K3Ce2TmS6 (No. 12) / r2SCAN+rVV10 (remark: 4f levels left out) / calculated smallest direct gap: 0.85 eV
RbFeBr4 (No. 11) / r2SCAN+U+rVV10 / calculated smallest direct gap: 2.36 eV
Li6US6 (No. 166) / HSE06 / calculated smallest direct gap: 2.15 eV / calculated band gap with SOC: 1.87 eV / calculated smallest same-k valence-to-conduction gap with SOC: 1.87 eV
Ca3Sn2Si4O14 (C2/c) / HSE06 / calculated smallest direct gap: 4.35 eV / calculated band gap with SOC: 4.35 eV / calculated smallest same-k valence-to-conduction gap with SOC: 4.35 eV
Ba3Sr6Mg6Cu6As4P8 (No. 12) / HSE06 / calculated smallest direct gap: 1.57 eV / calculated band gap with SOC: 0.78 eV / density ρ: 4.38 g/cm3 / E_hull (compound itself excluded from the hull): 24 meV/atom
AcSc(PO4)2 (No. 164) / HSE06 / calculated smallest direct gap: 6.04 eV / calculated band gap with SOC: 6.05 eV / calculated smallest same-k valence-to-conduction gap with SOC: 6.05 eV
Ba(PF6)2 (P-4m2) / HSE06 / calculated smallest direct gap: 10.10 eV / calculated band gap with SOC: 10.10 eV
BeCN2 (I-42d) / GW (G0W0@r2SCAN) / calculated smallest direct gap: 7.32 eV / Z(VBM): 0.81 / quasi-particle pole strength at the conduction band bottom: 0.83
K2ZnZrSe4 (No. 12) / r2SCAN+rVV10 / calculated smallest direct gap: 0.91 eV
gamma-Y2Si2O7 / r2SCAN / calculated smallest direct gap: 5.67 eV
C8H4B2S6 (No. 14) / HSE06 / calculated smallest direct gap: 3.05 eV / calculated band gap with SOC: 3.04 eV
Na2Cr2SnSe6 (No. 12) / HSE06 / calculated smallest direct gap: 1.88 eV / calculated band gap with SOC: 1.55 eV